First-principles data

* C16H16N2 [Cc]: DFT-HSE06 computed bandgap energy 3.81 eV